crystal, symmetry, method, distance to the convex hull [meV per atom], cohesive energy of the solid [eV atom⁻¹], DOS at the Fermi level [per eV per atom], bare electronic specific heat coefficient γ [mJ/(mol K²)], mass density [g/cc], formation energy E_f calculated with spin–orbit coupling (SOC) [eV atom⁻¹]
ScIr₂Ga₃, Cmcm, r2SCAN meta-GGA, 92, 5.10, 0.35, 4.98, 10.68, -0.621